Calculated properties

Task: estimate the r2SCAN result for the hexagonal ScPtIn (11-21) surface (P-62m).
Answer: surface energy 1.24 J m-2

Task: estimate the BEEF-vdW result for orthorhombic AgTaSe3 (Cmcm).
Answer: average DOS within approximately ±0.2 eV of the Fermi level 0.065 states/eV per atom

Q: What does r2SCAN give for monoclinic Ti8CN2 (C2/m)?
A: The elastic stiffness constant C11 is 325 GPa, the elastic stiffness constant C12 is 89.0 GPa, the elastic stiffness constant C13 is 101 GPa, the elastic stiffness constant C22 is 342 GPa, the elastic stiffness constant C23 is 102 GPa and the elastic stiffness constant C33 is 260 GPa.

Task: estimate the r2SCAN result for Sc2AuGa (Fm-3m).
Answer: imaginary dielectric function ε_2 (interband only) at 3 eV 12 and imaginary dielectric function ε_2 (interband only) at 5 eV 8.8

Task: estimate the r2SCAN result for hexagonal ScRh6P4 (P-6) (remark: has imaginary modes; without LO-TO splitting).
Answer: highest Γ-point phonon frequency 470 cm⁻¹

Q: What does r2SCAN give for the Cd(3d) photoemission peak of monoclinic AgCdInS3 (Cm) (reference: cadmium, in space group 194)?
A: The binding energy relative to the valence band maximum is 404.79 eV, the BE shift is -0.41 eV, the initial-state shift is -1.47 eV and the core-hole screening contribution to the binding energy shift is 1.06 eV.

Q: What does r2SCAN give for monoclinic Sr3Al4Si2 (C2/m)?
A: The real part of the dielectric function at 633 nm is 11 and the dielectric loss factor ε″ at 633 nm wavelength is 14.

Q: What does r2SCAN with the coupling to phonons give for BaNb3O6 (P-62m) (spin-orbit: if heavy)?
A: The Sommerfeld coefficient γ (r2SCAN, SOC-corrected where applicable) is 4.80 mJ/(mol K²).

Q: What does PBEsol give for orthorhombic SnZn4Te5 (Imm2)?
A: The lowest zone-center optical phonon frequency (negative if imaginary) is 16.36 cm⁻¹.

Task: estimate the r2SCAN+rVV10 result for rhombohedral NaTlPb2I6 (R3).
Answer: calculated lowest direct energy gap with spin–orbit effects 1.43 eV

Task: estimate the MACE-MPA-0 (machine-learned potential) result for tetragonal SrZrCo2 (P4/mmm).
Answer: elastic constant C44 21.66 GPa, isotropic Poisson ratio (VRH) 0.278, longitudinal acoustic velocity (polycrystalline average) 4.063 km/s, polycrystalline transverse sound velocity 2.255 km/s and elastic Debye temperature θ_D 273.7 K

Q: What does r2SCAN+U give for monoclinic Li3MnAsO6 (C2)?
A: The ΔE_hull is 60 meV/atom and the mass density is 4.10 g/cm^3.

Task: estimate the r2SCAN result for YScSe3 (Cmcm).
Answer: mean Bader atomic volume of yttrium 15.3 Å³, mean Bader atomic volume of scandium 10.7 Å³ and mean Bader atomic volume of selenium 30.8 Å³

Task: estimate the r2SCAN result for monoclinic YWN3 (P2_1/m).
Answer: elastic stiffness constant C44 88.6 GPa, elastic stiffness constant C55 19.5 GPa, elastic stiffness constant C66 42.7 GPa, elastic stiffness constant C15 -0.7 GPa, elastic stiffness constant C25 30.9 GPa and elastic stiffness constant C35 13.2 GPa

Task: estimate the r2SCAN+rVV10 with HSE06 band edges result for trigonal MgBr2(0001)/monoclinic LaNbO4(110), coincidence cell 3.
Answer: VBO (MgBr2 relative to LaNbO4) -1.85 eV and CBO (MgBr2 relative to LaNbO4) -1.66 eV

Task: estimate the PET-OMAD-S (machine-learned potential) result for Sc3TaN4 (Cmmm).
Answer: bulk elastic modulus 229 GPa

Q: What does r2SCAN give for tetragonal ordered ZrFeRhGa0.5Al0.5 (P-4m2)?
A: The calculated bandgap is 0.00 eV.

Task: estimate the r2SCAN result for tetragonal Ba2RhPt3Ge4 (P-4m2).
Answer: L* 77, CIELAB a* (+ red, − green) 5, color parameter b* 9 and C* 10

Task: estimate the r2SCAN+rVV10 shifted to the HSE06 gap result for monoclinic C15H14BrN2O3V (Pc).
Answer: refractive index at 589 nm at 29° to the c axis 1.80, n_b(589 nm) 1.96 and index of refraction at 28° to the a-axis for a wavelength of 589 nm 2.07

Task: estimate the r2SCAN result for LaYO2(O2) (Cm) (remark: signs depend on the cell's orientation).
Answer: d11 -4.0 pC/N, d12 3.2 pC/N, d13 -0.1 pC/N, d15 -2.5 pC/N, d24 -1.6 pC/N and d26 -0.6 pC/N

Task: estimate the HSE06 result for tetragonal InVI2F (P4/mmm).
Answer: calculated smallest direct gap 0.91 eV and calculated band gap with SOC 0.83 eV

Q: What does r2SCAN give for AgCu2O4 (Imma) (-0.5% biaxial strain in the (010) plane)?
A: The cell volume per atom is 12.6 Å3/atom.

Task: estimate the PBEsol result for tetragonal TlInTe2 (I4/mcm) (remark: without LO-TO splitting).
Answer: highest Γ-point phonon frequency 182 cm⁻¹

Q: What does PBEsol on HSE06 bands with spin–orbit coupling give for p-type conduction in niningerite (MgS) (remark: The power factor isn't converged with the carriers' mesh of wavevectors)?
A: The drift mobility at 300 K is 17 cm²/Vs, the weighted carrier mobility at 300 K is 54 cm²/Vs, the carrier diffusion coefficient at 300 K is 0.44 cm²/s, the momentum scattering time (300 K) is 11 fs, the acoustic phonon contribution to resistivity (to the nearest 5%) is 15 and the 300 K effective mass for conductivity calculations is 1.2 m0.

Q: What does r2SCAN+U give for PbFe3(P2O7)2 (P21/c)?
A: The unsigned on-site spin magnetic moment (Fe, w/ SOC) is 3.49 μB.

Q: What does r2SCAN give for monoclinic PtSiBi (C2/m)?
A: The imaginary dielectric function ε_2 (interband only) at 0.5 eV is 39, the imaginary dielectric function ε_2 (interband only) at 0.75 eV is 29, the imaginary dielectric function ε_2 (interband only) at 1 eV is 29, the imaginary dielectric function ε_2 (interband only) at 1.25 eV is 27, the imaginary dielectric function ε_2 (interband only) at 1.5 eV is 27 and the imaginary dielectric function ε_2 (interband only) at 2 eV is 24.

Q: What does r2SCAN+U give for SrCa5Mn4Ga2O16 (Pm)?
A: The electronic DOS at the Fermi energy is 0.098 per eV per atom.

Q: What does r2SCAN give for trigonal ordered ZnSe0.8S0.2 (P3m1) (remark: without LO-TO splitting)?
A: The highest Γ-point phonon frequency is 330 cm⁻¹.

Task: estimate the r2SCAN result for monoclinic ScTa(PO4)2(SO4) (Cc).
Answer: heat of formation -2.57 eV/atom

Q: What does r2SCAN give for orthorhombic ScWB4 (Immm)?
A: The magnetization M is 0.00 μB per atom.

Q: What does r2SCAN give for cubic Y4Co7Si6 (Im-3m)?
A: The ratio of absorption cross-section to particle volume for a small sphere suspended in water at wavelengths of 400 to 700 nm is 17 μm²/μm³ and the ratio of absorption cross-section to particle volume for a small sphere suspended in water at wavelengths of 700 to 1350 nm is 4.3 μm²/μm³.

Task: estimate the r2SCAN+rVV10 result for rhombohedral CaLaAsTe (R3m).
Answer: root-mean-square displacement of calcium along the c axis at 298 K 0.096 Å, rms displacement of Ca perpendicular to c at 298 K 0.103 Å, root-mean-square displacement of lanthanum along the c axis at 298 K 0.092 Å, rms displacement of La perpendicular to c at 298 K 0.085 Å, root-mean-square displacement of arsenic along the c axis at 298 K 0.094 Å and rms displacement of As perpendicular to c at 298 K 0.087 Å